DFT results

## Rh2PdH2 (I4/mmm)
r²SCAN results
mean atomic volume: 9.5 A^3/atom

## rhombohedral Pd2SbI2 (R3m)
r2SCAN+rVV10 results
mean atomic volume: 26.3 A^3/atom